DFT results

Within DFT-r2SCAN, C49 HfSi2 (#63) is found to have a volume of the conventional unit cell (Z = 4) of 194.3 Å³.
Within r2SCAN+U, Co2GaF7 (P-1) is found to have a volume of the conventional unit cell of 229.8 Å³ and a number of formula units Z of 2.